According to r2SCAN, Ta₅Mn₄Pd in P4/mmm has an average volume of tantalum atoms by Bader partitioning of 14.6 Å3, an average volume of manganese atoms by Bader partitioning of 13.5 Å3 and an average volume of palladium atoms by Bader partitioning of 18.9 Å3.

At the r²SCAN+rVV10 shifted to the HSE06 gap level, ErYCl₃ in C2/m shows a refractive index n (λ → ∞) of 2.69, a high-frequency relative permittivity of 7.24, a RI at 589 nm of 2.23, a long-wavelength Δn of 0.146, a birefringence at 589 nm of 0.952 and a direct absorption edge (α = 1 μm⁻¹) of 1.38 eV.

At the HSE06 level, Na₃GdI₆ in C2 shows a theoretical minimum direct band gap of 4.17 eV and a theoretical Eg^SOC of 3.63 eV.

According to r²SCAN+rVV10, a trigonal SnSe₂ (0001)/X₁-La₂SiO₅ (010) stack has a work of interfacial separation of 0.36 J/m^2, a shortest interatomic distance across the interface of 2.77 angstrom and an interface dipole potential step ΔV of 0.07 eV.

According to r2SCAN, Mg2AlO2(BO3) in Pbam (at 300 K) has an upper cut-off frequency enclosing 50% of the integrated spectral thermal conductivity κ(ω) for 100 nm grains of 180 cm⁻¹ and an upper cut-off frequency enclosing 90% of the integrated spectral thermal conductivity κ(ω) for 100 nm grains of 363 cm⁻¹.

At the r2SCAN level, BaAg₂O₂ in I4₁/amd shows a volume of 18.6 A^3/atom.

According to LDA, CaC2-type strontium carbide has a cell parameter a of 3.992 angstrom and a unit-cell edge length c of 6.684 angstrom. Measurements on it find a = 4.11, c = 6.68 Å (tetragonal).

According to r2SCAN, LaPd₈In₂ in C2/m has an EFG Vzz (La) of -3.95 ×10²¹ V/m², a quadrupole asymmetry parameter for lanthanum of 0.44, a size of the La NMR quadrupolar coupling CQ of 19.7 MHz, a maximum lanthanum nuclear quadrupole resonance (NQR) frequency of 4.14 MHz, an EFG Vzz (In) of -5.52 ×10²¹ V/m² and a quadrupole asymmetry parameter for indium of 0.53.

According to PBEsol, a Mg substitutional on Zn in Co₃ZnC in R3̄m (1 in 7) has an average DOS within approximately ±0.4 eV of the Fermi level of 0.968 states/eV per atom, a spin polarisation near the Fermi level of -27.99 %, a net magnetic moment of the simulation cell (spin only) of 7.092 μB and a maximum local spin moment of 0.377 μB.

At the r²SCAN+U level, MgFe2O5 in Cmcm (at 300 K) shows a cubic-to-harmonic force ratio in percent at classical thermal displacements of 16, a percentage share of four-phonon interactions in the scattering of heat-conducting phonons of 6 and a wave-like tunneling share of κL in percent of 8.

According to r2SCAN, SnHg₂STe₂ in C2/m (on the lattice of SnPb2STe2) has an average DOS within approximately ±0.4 eV of the Fermi level of 0.322 states/eV per atom.

According to r²SCAN with HSE06 band edges, a Ti self-interstitial in α-Y₂TiO₅ (remark: further charges may be stable) has a N_unpaired (q = +4) of 0.00, a N_unpaired (q = +3) of 1, a N_unpaired (q = +2) of 2 and a N_unpaired (q = +1) of 1.

At the r²SCAN+rVV10 level, C₂₀H₁₆CoN₆O₁₀ in P1̄ shows a local magnetic moment on Co of 2.58 μB.

According to PET-OMat-S (machine-learned potential), TiRh₂Al₃ in P4/mmm (+1.5% biaxial strain in the (001) plane) (remark: without LO-TO splitting) has a highest-frequency Γ mode without LO–TO splitting of 362 cm⁻¹.

At the r²SCAN+rVV10 with HSE06 band edges level, cubic Mg₂Sn (110) on cubic Si (110) shows a band offset VBM(film) − VBM(substrate) of 0.513 eV and a band offset CBM(film) − CBM(substrate) of -0.562 eV.

According to r²SCAN+rVV10, CsPH₂Cl₈ in P1̄ has an average volume of cesium atoms by Bader partitioning of 35.6 Å3, an average volume of phosphorus atoms by Bader partitioning of 7.0 Å3, an average volume of hydrogen atoms by Bader partitioning of 3.8 Å3 and an average volume of chlorine atoms by Bader partitioning of 29.7 Å3.

According to r²SCAN+rVV10, Rb2AmCl5 in Pnma has a total magnetic moment per atom of 0.75 Bohr magnetons per atom.

At the r²SCAN+rVV10 shifted to the HSE06 gap level, C₆H₆ClNO₂ in P2₁/m shows a refractive index n (λ → ∞) of 1.73, a high-frequency relative permittivity of 2.98, a RI at 589 nm of 1.77, a long-wavelength Δn of 0.370, a birefringence at 589 nm of 0.411 and an Abbe number of 25.

According to r2SCAN, BaPaMoO₆ in P3̄1c has an E_above_hull of 131 meV atom⁻¹, a cohesive energy of the solid of 6.49 eV/atom, a theoretical density of 6.10 g/cm³ and a formation enthalpy with spin-orbit coupling of -3.049 eV/atom.

At the PBEsol level, Sc₂HfIr₂ in P3̄m1 shows an average DOS within approximately ±0.2 eV of the Fermi level of 0.588 states/eV per atom, a Voigt–Reuss–Hill shear modulus of 57.17 GPa, a Hill Young's modulus EH of 151.6 GPa, a c11 of 227.5 GPa, a c12 of 111.3 GPa and a c13 of 113.0 GPa.

According to r2SCAN, Fe4NiRh5 in P4/mmm has a reflectance at 450 nm of 61 %, a reflectance at 550 nm of 58 %, a reflectance at 633 nm of 58 % and a reflectance at 650 nm of 58 %.

At the r2SCAN level, the (112) facet of MgZnS₂ in P4̄m2 (top layer MgZnS₂, then MgZnS₂) shows a γ_surf of 0.60 J/m^2.

According to r²SCAN+SOC, CuMnIn₄S₈ in R3m has a Cu orbital magnetic moment (spin quantization axis along c) of 0.019 μB and a Cu orbital moment for magnetization along the a axis of 0.023 μB.

According to r²SCAN with HSE06 band edges, the Li vacancy in lithium calcium germanate in I4̄2m (remark: further charges may be stable) has a luminescence band width at 300 K for capture of an electron by the defect with charge 0 of 0.71 eV.

According to r2SCAN, YB4 in P4/mbm has a phonon free energy Fph(50 K) of 105 meV atom⁻¹, a phonon free energy Fph(100 K) of 105 meV atom⁻¹, a phonon free energy Fph(200 K) of 100 meV atom⁻¹, a phonon free energy Fph(298 K) of 91 meV atom⁻¹, a phonon free energy Fph(600 K) of 33 meV atom⁻¹ and a phonon free energy Fph(1000 K) of -92 meV atom⁻¹.

At the r²SCAN+rVV10 level, Cs₁₀Te₄Se in I4/m shows a formation enthalpy of -1.25 eV/atom.

At the r²SCAN+rVV10 level, a hexagonal Co (0001)/orthorhombic InGaN₂ (010) [wurtzite (10-10)] stack shows a shortest interatomic distance across the interface of 2.07 angstrom and an interface dipole potential step ΔV of 0.89 eV.

At the HSE06 level, a neutral N vacancy (next to 2 Ca, 3 Y and 1 Zr) in CaY3Zr2N6 in C2/m (36-atom cell, from the pure elements) (remark: doubtful: it includes the strain energy of another functional's geometry) shows a defect formation energy of 3.50 eV.

According to r²SCAN+rVV10, Mg₂MnSe₃ in Imm2 has a maximum phonon wavenumber of 329 cm⁻¹, a maximum ωLO(Γ) of 329 cm⁻¹, an arithmetic mean of the phonon frequencies of 179 cm⁻¹, a Debye temperature from the mean lattice vibrational frequency of 344 K, a largest phonon band gap of 39 cm⁻¹ and a ZPVE of 33.3 meV atom⁻¹.

According to r2SCAN, Ca3PbH2 in Cmcm has an E_above_hull of 0.0 meV atom⁻¹, a cohesive energy of the solid of 3.02 eV/atom, a theoretical density of 4.10 g/cm³ and a formation enthalpy with spin-orbit coupling of -0.732 eV/atom.

According to r²SCAN+SOC, AgScSeS in R3m has a Seebeck coefficient S (undoped, DOS scattering, 900 K) of 575 uV/K.

At the r²SCAN+rVV10 level, C₈H₁₈I₄Si₂ in P1̄ shows an EFG Vzz (Si) of -7.50 ×10²¹ V/m² and a quadrupole asymmetry parameter for silicon of 0.39.